silver calcium yttrium sulfide AgCa2YS4 (space group Cmmm) by DFT-r2SCAN => unit-cell volume 358.4 Å³, number of formula units Z 2